LiScPdGe (P-43m) by r2SCAN → cell volume V (Z = 4) 261.3 Å³, volume per atom 16.33 Å³